Computed values

Task: estimate the r2SCAN meta-GGA result for Ag2CuAsTe4 in I-4.
Answer: visible light transmission (VLT) at 10 nm film thickness 37 %, LSPR quality factor −ε′/ε″ (λ = 633 nm) 0.00, reflectance at 633 nm 36 %, reflectance difference between polarizations at 633 nm 8 points and CIELAB a* − b* -7.0